Calculations on MgSb2Se4 [C2/m] (at 600 K) with r2SCAN+rVV10 yield an upper cut-off frequency enclosing 50% of the integrated spectral thermal conductivity κ(ω) for 100 nm grains of 35 cm⁻¹ and an upper cut-off frequency enclosing 90% of the integrated spectral thermal conductivity κ(ω) for 100 nm grains of 113 cm⁻¹.

With GGA-PBEsol, we obtain for cubic Laves phase GdFe2 a current-weighted average electron MFP ⟨ℓ⟩ at 300 K of 4.2 nm and a conductivity spin polarization (σ_maj − σ_min)/(σ_maj + σ_min) of -6 %.

Calculations on holes in NaMgH3 (sodium magnesium hydride) [Pnma] with r2SCAN + SOC yield a Seebeck coefficient at 600 K and a carrier concentration of 1e+18 cm⁻³ of 656 uV/K, a Seebeck coefficient at 600 K and a carrier concentration of 1e+19 cm⁻³ of 458 uV/K, a Seebeck coefficient at 600 K and a carrier concentration of 1e+20 cm⁻³ of 271 uV/K and a Seebeck coefficient at 600 K and a carrier concentration of 1e+21 cm⁻³ of 142 uV/K.

With r²SCAN, we obtain for Na8TiAs4 [Fd-3m] (T = 300 K) a lattice thermal conductivity (kL) of 1.4 W m⁻¹ K⁻¹, a monoisotopic lattice thermal conductivity of 1.4 W m⁻¹ K⁻¹, a polycrystalline lattice thermal conductivity (100 nm grain size) of 1.1 W m⁻¹ K⁻¹, a phononic thermal diffusivity of 0.88 mm²/s, an isochoric heat capacity Cv of 1.59 MJ/(m³ K) and a heat-capacity-weighted anharmonic linewidth-to-frequency ratio in percent of 2.4.

Calculations on MgHfN2 [Pnma] with r²SCAN yield an E_form of -1.63 eV/atom.

Calculations on BaTb2Te4 [Pnma] with r2SCAN+rVV10 (remark: 4f levels left out) yield a distance to the convex hull of 0.0 meV/atom, a mass density of 6.46 g cm⁻³ and an energy of formation including the spin-orbit interaction of -1.830 eV/atom.

With r2SCAN+U, we obtain for MnTiMoO6 [P42nm] a nearest-neighbour Mo–O distance of 1.90 angstrom, a nearest-neighbour Ti–O distance of 1.92 angstrom and a nearest-neighbour Mn–O distance of 1.93 angstrom.

With r2SCAN+rVV10, we obtain for GaNbWS5 [P1] a mass density of 5.39 g cm⁻³ and an energy relative to competing phases of 41 meV/atom.

With r²SCAN, we obtain for RhCu14Zn [Amm2] an average QTAIM charge of Rh of -0.51 e, an average QTAIM charge of Cu of 0.01 e and an average QTAIM charge of Zn of 0.30 e.

With r2SCAN+rVV10, we obtain for C12H11ClN2O8 [C2/c] a distance to the convex hull of 428 meV/atom, an E_coh per atom of 4.79 eV/atom and a mass density of 1.72 g cm⁻³.

Calculations on holes in 2H-gallium(III) antimonide with r2SCAN + SOC (remark: The undoped crystal's own electrons and holes change the coefficient by 10 μV/K or more up to 10¹⁹ per cm³ at 600 K and up to 10¹⁹ at 900 K, and the second set's often at heavier doping and lower temperature too. Those values, of which some even have their sign reversed, hang on the gap, and on giving electrons and holes the same relaxation time. r2SCAN usually makes a gap too narrow. HSE06 gives these bands a gap of 0.50 eV) yield a peak thermoelectric power factor per relaxation time at 300 K for a thermopower magnitude of 100 μV/K or more of 2.3 ×10¹⁰ W/(m K² s).

Calculations on Be4IrIn [F-43m] with SevenNet-0+D3(BJ) (machine-learned potential) yield a softest optical mode frequency at q = 0 (negative if unstable) of 159.1 cm⁻¹.